Calculated properties

Task: estimate the DFT-r2SCAN result for TiSb2 (I4/mcm).
Answer: ρ_calc 7.44 g/cm3, formation energy ΔE_cp relative to the most competing phases -39 meV atom⁻¹, cohesive energy 3.68 eV atom⁻¹ and total density of states (TDOS) at E_F 0.18 per eV per atom

Task: estimate the DFT-PBEsol result for ordered KAlS1.5Te0.5 (C2).
Answer: calculated band gap E_g 3.1 eV